First-principles data

## tetragonal Hf$_{2}$ZrNi$_{4}$Bi$_{4}$ in I-42m
r2SCAN shifted to the HSE06 gap results
static index of refraction (electronic only): 4.45
clamped-ion dielectric permittivity ε(∞): 19.8
refractive index n (λ = 589 nm): 4.96
static electronic birefringence: 0.075
refractive-index anisotropy at 589 nm: 0.481
optical absorption edge at 1 μm⁻¹ (direct transitions only): 1.20 eV

## triclinic C$_{15}$H$_{16}$ClNO$_{2}$S in P-1
r2SCAN+rVV10 shifted to the HSE06 gap results
static index of refraction (electronic only): 1.79
clamped-ion dielectric permittivity ε(∞): 3.20
refractive index n (λ = 589 nm): 1.83
static electronic birefringence: 0.293
refractive-index anisotropy at 589 nm: 0.331
Abbe number (ν$_{d}$): 24

## rhombohedral Sr$_{7}$Zr(BO$_{3}$)$_{6}$ in R-3
r2SCAN shifted to the HSE06 gap results
static index of refraction (electronic only): 1.70
clamped-ion dielectric permittivity ε(∞): 2.90
refractive index n (λ = 589 nm): 1.72
static electronic birefringence: 0.011
refractive-index anisotropy at 589 nm: 0.011
Abbe number (ν$_{d}$): 57

## CuAu2InO6 in C2/c
r2SCAN+rVV10 shifted to the HSE06 gap results
static index of refraction (electronic only): 2.61
clamped-ion dielectric permittivity ε(∞): 6.81
refractive index n (λ = 589 nm): 3.24
static electronic birefringence: 0.617
refractive-index anisotropy at 589 nm: 0.954
optical absorption edge at 1 μm⁻¹ (direct transitions only): 2.10 eV

## Mg2FeTeO6 in P1
r2SCAN+U shifted to the HSE06 gap results
static index of refraction (electronic only): 1.91
clamped-ion dielectric permittivity ε(∞): 3.65
refractive index n (λ = 589 nm): 1.97
static electronic birefringence: 0.027
refractive-index anisotropy at 589 nm: 0.065
optical absorption edge at 1 μm⁻¹ (direct transitions only): 2.96 eV

## NaAcTi2O6 in Imm2
r2SCAN shifted to the HSE06 gap results
static index of refraction (electronic only): 2.23
clamped-ion dielectric permittivity ε(∞): 4.98
refractive index n (λ = 589 nm): 2.32
static electronic birefringence: 0.014
refractive-index anisotropy at 589 nm: 0.019
Abbe number (ν$_{d}$): 19

## trigonal RbRhIO$_{6}$ in P312
r2SCAN shifted to the HSE06 gap results
static index of refraction (electronic only): 2.05
clamped-ion dielectric permittivity ε(∞): 4.20
refractive index n (λ = 589 nm): 2.39
static electronic birefringence: 0.328
refractive-index anisotropy at 589 nm: 1.118
optical absorption edge at 1 μm⁻¹ (direct transitions only): 1.89 eV

## rhombohedral NaBrF$_{6}$ in R-3
r2SCAN shifted to the HSE06 gap results
static index of refraction (electronic only): 1.70
clamped-ion dielectric permittivity ε(∞): 2.88
refractive index n (λ = 589 nm): 1.74
static electronic birefringence: 0.002
refractive-index anisotropy at 589 nm: 0.001
Abbe number (ν$_{d}$): 22

## monoclinic CsSnBrF$_{2}$ in Cm
r2SCAN+rVV10 shifted to the HSE06 gap results
static index of refraction (electronic only): 1.80
clamped-ion dielectric permittivity ε(∞): 3.25
refractive index n (λ = 589 nm): 1.85
static electronic birefringence: 0.160
refractive-index anisotropy at 589 nm: 0.191
Abbe number (ν$_{d}$): 24

## orthorhombic Ba$_{2}$VO$_{4}$ in Pnma
r2SCAN+U shifted to the HSE06 gap results
static index of refraction (electronic only): 1.94
clamped-ion dielectric permittivity ε(∞): 3.75
refractive index n (λ = 589 nm): 1.99
static electronic birefringence: 0.046
refractive-index anisotropy at 589 nm: 0.037
optical absorption edge at 1 μm⁻¹ (direct transitions only): 2.58 eV

## SrGa2(P2O7)2 in P-1
r2SCAN shifted to the HSE06 gap results
static index of refraction (electronic only): 1.64
clamped-ion dielectric permittivity ε(∞): 2.70
refractive index n (λ = 589 nm): 1.66
static electronic birefringence: 0.013
refractive-index anisotropy at 589 nm: 0.014
Abbe number (ν$_{d}$): 81

## orthorhombic ordered K$_{0.25}$Na$_{0.75}$Br in Cmmm
r2SCAN+rVV10 shifted to the HSE06 gap results
static index of refraction (electronic only): 1.67
clamped-ion dielectric permittivity ε(∞): 2.79
refractive index n (λ = 589 nm): 1.70
static electronic birefringence: 0.001
refractive-index anisotropy at 589 nm: 0.002
Abbe number (ν$_{d}$): 36